Calculated properties

Calculations on Sr₂MgGe₂ (P4/mbm) (compare: mixture) with BEEF-vdW against the same mixture yield a BEEF-vdW decomposition energy ΔEd (compound minus competing-phase mixture) of 106 meV per atom.